1. tetragonal Pd7SbP2 (I4/mmm): r²SCAN shortest Pd–P distance 2.39 Å, shortest Pd–Sb distance 2.83 Å
2. monoclinic K2AcNpO6 (P2_1/c): r²SCAN shortest Np–O distance 2.02 Å, shortest Ac–O distance 2.47 Å, shortest K–O distance 2.78 Å
3. rhombohedral Mg4Au3As (R-3m): r²SCAN shortest Mg–Au distance 2.75 Å, shortest Mg–As distance 2.86 Å
4. Ag2HgSnS4 (Pmn21): r2SCAN+rVV10 shortest Sn–S distance 2.41 Å, shortest Ag–S distance 2.51 Å, shortest Hg–S distance 2.53 Å
5. tetragonal Rh9Ir2Zn (P4/mmm): r²SCAN shortest Rh–Ir distance 2.66 Å, d_NN(Rh–Rh) 2.68 Å, shortest Rh–Zn distance 2.69 Å
6. CuCoSiS4 (Imma): r²SCAN shortest Cu–S distance 2.23 Å, shortest Co–S distance 2.27 Å, shortest Si–S distance 2.28 Å
7. hexagonal Ba2Au6Sn3 (P-62m): r²SCAN shortest Au–Sn distance 2.70 Å, shortest Ba–Au distance 3.45 Å
8. tetragonal BaHfIr (P4/nmm): r²SCAN shortest Hf–Ir distance 2.65 Å, shortest Ba–Ir distance 3.57 Å
9. orthorhombic Ca2TiO4 (Pnma): r²SCAN shortest Ti–O distance 1.82 Å, shortest Ca–O distance 2.31 Å
10. monoclinic Sc2Zr3Ni4 (P2_1/c): r²SCAN d_NN(Ni–Ni) 2.32 Å, shortest Zr–Ni distance 2.56 Å, shortest Sc–Ni distance 2.69 Å
11. monoclinic Mn2Te3Se (Pm): r2SCAN+rVV10 shortest Mn–Se distance 2.50 Å, shortest Mn–Te distance 2.70 Å
12. orthorhombic LiPrHf2N4 (Cmcm): r²SCAN shortest Li–N distance 1.89 Å, shortest Hf–N distance 2.15 Å, shortest Pr–N distance 2.46 Å